1. MoInO₄F [C2/m, no. 12], conduction-band electrons: HSE06 with spin–orbit coupling Seebeck coefficient α for a doping density of 1e+18/cm³ at 300 K -683 μV/K, Seebeck coefficient α for a doping density of 1e+19/cm³ at 300 K -485 μV/K, Seebeck coefficient α for a doping density of 1e+20/cm³ at 300 K -288 μV/K, Seebeck coefficient α for a doping density of 1e+21/cm³ at 300 K -106 μV/K
2. pyrite-type ruthenium disulfide [Pa3̄, no. 205], holes: r2SCAN with spin–orbit coupling (remark: The undoped crystal's own electrons and holes change the coefficient by 10 μV/K or more up to 10¹⁸ per cm³ at 600 K and up to 10¹⁹ at 900 K, and the second set's often at heavier doping and lower temperature too. Those values, of which some even have their sign reversed, hang on the gap, and on giving electrons and holes the same relaxation time. r2SCAN usually makes a gap too narrow. HSE06 gives these bands a gap of 1.72 eV) Seebeck coefficient α for a doping density of 1e+18/cm³ at 300 K 760 μV/K, Seebeck coefficient α for a doping density of 1e+19/cm³ at 300 K 563 μV/K, Seebeck coefficient α for a doping density of 1e+20/cm³ at 300 K 368 μV/K, Seebeck coefficient α for a doping density of 1e+21/cm³ at 300 K 197 μV/K
3. magnesium metasilicate post-perovskite [Cmcm, no. 63], conduction-band electrons: HSE06 with spin–orbit coupling Seebeck coefficient α for a doping density of 1e+18/cm³ at 300 K -373 μV/K, Seebeck coefficient α for a doping density of 1e+19/cm³ at 300 K -186 μV/K, Seebeck coefficient α for a doping density of 1e+20/cm³ at 300 K -55 μV/K
4. ZrSr₂GeO₆ [Fm3̄m, no. 225], conduction-band electrons: HSE06 with spin–orbit coupling Seebeck coefficient α for a doping density of 1e+18/cm³ at 300 K -575 μV/K, Seebeck coefficient α for a doping density of 1e+19/cm³ at 300 K -379 μV/K, Seebeck coefficient α for a doping density of 1e+20/cm³ at 300 K -196 μV/K, Seebeck coefficient α for a doping density of 1e+21/cm³ at 300 K -70 μV/K
5. Ca₅GeSe₆ [C2/m, no. 12], conduction-band electrons: HSE06 with spin–orbit coupling Seebeck coefficient α for a doping density of 1e+18/cm³ at 300 K -492 μV/K, Seebeck coefficient α for a doping density of 1e+19/cm³ at 300 K -296 μV/K, Seebeck coefficient α for a doping density of 1e+20/cm³ at 300 K -122 μV/K, Seebeck coefficient α for a doping density of 1e+21/cm³ at 300 K -27 μV/K
6. silver tin fluoride Ag₂SnF₆ [P4₂/mnm, no. 136], conduction-band electrons: HSE06 with spin–orbit coupling Seebeck coefficient α for a doping density of 1e+18/cm³ at 300 K -407 μV/K, Seebeck coefficient α for a doping density of 1e+19/cm³ at 300 K -216 μV/K, Seebeck coefficient α for a doping density of 1e+20/cm³ at 300 K -70 μV/K
7. TaNiAs [Pnma], holes: r2SCAN with spin–orbit coupling (remark: The undoped crystal's own electrons and holes change the coefficient by 10 μV/K or more up to 10²¹ per cm³ at 300 K, up to 10²¹ at 600 K and up to 10²¹ at 900 K, and the second set's often at heavier doping and lower temperature too. Those values hang on the overlap, and on giving electrons and holes the same relaxation time. r2SCAN can close a real gap. HSE06 gives these bands no gap) Seebeck coefficient α for a doping density of 1e+18/cm³ at 300 K 32 μV/K, Seebeck coefficient α for a doping density of 1e+19/cm³ at 300 K 33 μV/K, Seebeck coefficient α for a doping density of 1e+20/cm³ at 300 K 43 μV/K, Seebeck coefficient α for a doping density of 1e+21/cm³ at 300 K 45 μV/K
8. rock-salt strontium selenide [Fm3̄m, no. 225], conduction-band electrons: HSE06 with spin–orbit coupling Seebeck coefficient α for a doping density of 1e+18/cm³ at 300 K -486 μV/K, Seebeck coefficient α for a doping density of 1e+19/cm³ at 300 K -291 μV/K, Seebeck coefficient α for a doping density of 1e+20/cm³ at 300 K -118 μV/K, Seebeck coefficient α for a doping density of 1e+21/cm³ at 300 K -29 μV/K
9. lithium perchlorate [Pnma, no. 62], conduction-band electrons: HSE06 with spin–orbit coupling Seebeck coefficient α for a doping density of 1e+18/cm³ at 300 K -460 μV/K, Seebeck coefficient α for a doping density of 1e+19/cm³ at 300 K -266 μV/K, Seebeck coefficient α for a doping density of 1e+20/cm³ at 300 K -101 μV/K, Seebeck coefficient α for a doping density of 1e+21/cm³ at 300 K -28 μV/K
10. AlAgTeSe [I2₁2₁2₁, no. 24], conduction-band electrons: r2SCAN with spin–orbit coupling Seebeck coefficient α for a doping density of 1e+18/cm³ at 300 K -267 μV/K, Seebeck coefficient α for a doping density of 1e+19/cm³ at 300 K -103 μV/K, Seebeck coefficient α for a doping density of 1e+20/cm³ at 300 K -29 μV/K
11. alpha-magnesium pyrovanadate, holes: HSE06 with spin–orbit coupling (remark: The holes are so heavy that they may hop rather than move in bands, which the calculation assumes) Seebeck coefficient α for a doping density of 1e+18/cm³ at 300 K 698 μV/K, Seebeck coefficient α for a doping density of 1e+19/cm³ at 300 K 500 μV/K, Seebeck coefficient α for a doping density of 1e+20/cm³ at 300 K 303 μV/K, Seebeck coefficient α for a doping density of 1e+21/cm³ at 300 K 120 μV/K
12. silver fluorosulfate [P2₁, no. 4], conduction-band electrons: r2SCAN with spin–orbit coupling Seebeck coefficient α for a doping density of 1e+18/cm³ at 300 K -414 μV/K, Seebeck coefficient α for a doping density of 1e+19/cm³ at 300 K -222 μV/K, Seebeck coefficient α for a doping density of 1e+20/cm³ at 300 K -73 μV/K
13. lanthanum yttrium oxide La₃YO₆ [Ia3̄, no. 206], conduction-band electrons: r2SCAN with spin–orbit coupling Seebeck coefficient α for a doping density of 1e+18/cm³ at 300 K -440 μV/K, Seebeck coefficient α for a doping density of 1e+19/cm³ at 300 K -247 μV/K, Seebeck coefficient α for a doping density of 1e+20/cm³ at 300 K -87 μV/K, Seebeck coefficient α for a doping density of 1e+21/cm³ at 300 K -25 μV/K
14. Ga2MoO6 [P42/mnm], holes: r2SCAN with spin–orbit coupling (remark: The undoped crystal's own electrons and holes change the coefficient by 10 μV/K or more up to 10¹⁸ per cm³ at 900 K, and the second set's often at heavier doping and lower temperature too. Those values hang on the gap, and on giving electrons and holes the same relaxation time. r2SCAN usually makes a gap too narrow. HSE06 gives these bands a gap of 2.00 eV) Seebeck coefficient α for a doping density of 1e+18/cm³ at 300 K 566 μV/K, Seebeck coefficient α for a doping density of 1e+19/cm³ at 300 K 368 μV/K, Seebeck coefficient α for a doping density of 1e+20/cm³ at 300 K 182 μV/K, Seebeck coefficient α for a doping density of 1e+21/cm³ at 300 K 48 μV/K
15. lithium niobium oxide Li₅NbO₅ [C2/m, no. 12], holes: HSE06 with spin–orbit coupling Seebeck coefficient α for a doping density of 1e+18/cm³ at 300 K 720 μV/K, Seebeck coefficient α for a doping density of 1e+19/cm³ at 300 K 521 μV/K, Seebeck coefficient α for a doping density of 1e+20/cm³ at 300 K 324 μV/K, Seebeck coefficient α for a doping density of 1e+21/cm³ at 300 K 137 μV/K
16. orthorhombic ruthenium ditelluride, conduction-band electrons: HSE06 with spin–orbit coupling Seebeck coefficient α for a doping density of 1e+18/cm³ at 300 K -476 μV/K, Seebeck coefficient α for a doping density of 1e+19/cm³ at 300 K -286 μV/K, Seebeck coefficient α for a doping density of 1e+20/cm³ at 300 K -166 μV/K, Seebeck coefficient α for a doping density of 1e+21/cm³ at 300 K -102 μV/K
17. calcium gallium nitride CaGaN [P4/nmm, no. 129], conduction-band electrons: HSE06 with spin–orbit coupling Seebeck coefficient α for a doping density of 1e+18/cm³ at 300 K -3 μV/K, Seebeck coefficient α for a doping density of 1e+19/cm³ at 300 K -3 μV/K, Seebeck coefficient α for a doping density of 1e+20/cm³ at 300 K -3 μV/K, Seebeck coefficient α for a doping density of 1e+21/cm³ at 300 K -2 μV/K
18. Bi₂Ge₂Se₅ [P3̄m1, no. 164], holes: HSE06 with spin–orbit coupling Seebeck coefficient α for a doping density of 1e+18/cm³ at 300 K 457 μV/K, Seebeck coefficient α for a doping density of 1e+19/cm³ at 300 K 282 μV/K, Seebeck coefficient α for a doping density of 1e+20/cm³ at 300 K 140 μV/K, Seebeck coefficient α for a doping density of 1e+21/cm³ at 300 K 63 μV/K
19. potassium niobium sulfide KNbS₂ [P6₃/mmc, no. 194], holes: HSE06 with spin–orbit coupling Seebeck coefficient α for a doping density of 1e+18/cm³ at 300 K 409 μV/K, Seebeck coefficient α for a doping density of 1e+19/cm³ at 300 K 218 μV/K, Seebeck coefficient α for a doping density of 1e+21/cm³ at 300 K 42 μV/K
20. La₂CN₃Cl [Cmmm, no. 65], holes: HSE06 with spin–orbit coupling Seebeck coefficient α for a doping density of 1e+18/cm³ at 300 K 562 μV/K, Seebeck coefficient α for a doping density of 1e+19/cm³ at 300 K 366 μV/K, Seebeck coefficient α for a doping density of 1e+20/cm³ at 300 K 185 μV/K, Seebeck coefficient α for a doping density of 1e+21/cm³ at 300 K 43 μV/K
21. baryte (barium sulfate), holes: HSE06 with spin–orbit coupling (remark: The holes are so heavy that they may hop rather than move in bands, which the calculation assumes) Seebeck coefficient α for a doping density of 1e+18/cm³ at 300 K 770 μV/K, Seebeck coefficient α for a doping density of 1e+19/cm³ at 300 K 572 μV/K, Seebeck coefficient α for a doping density of 1e+20/cm³ at 300 K 375 μV/K, Seebeck coefficient α for a doping density of 1e+21/cm³ at 300 K 187 μV/K
22. hexagonal promethium oxide, holes: r2SCAN with spin–orbit coupling Seebeck coefficient α for a doping density of 1e+18/cm³ at 300 K 608 μV/K, Seebeck coefficient α for a doping density of 1e+19/cm³ at 300 K 414 μV/K, Seebeck coefficient α for a doping density of 1e+20/cm³ at 300 K 245 μV/K, Seebeck coefficient α for a doping density of 1e+21/cm³ at 300 K 138 μV/K
23. Ag₂IF·H₂O [P2₁, no. 4], holes: HSE06 with spin–orbit coupling Seebeck coefficient α for a doping density of 1e+18/cm³ at 300 K 527 μV/K, Seebeck coefficient α for a doping density of 1e+19/cm³ at 300 K 330 μV/K, Seebeck coefficient α for a doping density of 1e+20/cm³ at 300 K 150 μV/K, Seebeck coefficient α for a doping density of 1e+21/cm³ at 300 K 28 μV/K
24. lithium scandate [I4₁/amd, no. 141], conduction-band electrons: HSE06 with spin–orbit coupling Seebeck coefficient α for a doping density of 1e+18/cm³ at 300 K -466 μV/K, Seebeck coefficient α for a doping density of 1e+19/cm³ at 300 K -271 μV/K, Seebeck coefficient α for a doping density of 1e+20/cm³ at 300 K -104 μV/K, Seebeck coefficient α for a doping density of 1e+21/cm³ at 300 K -54 μV/K